When Al4Ga2AgLa (P4/mmm, #123) is calculated with r²SCAN, the formation energy from the elements is -0.38 eV/atom. When AlGaZnTe4 (I-4, #82) is calculated with r²SCAN, the formation energy from the elements is -0.52 eV/atom.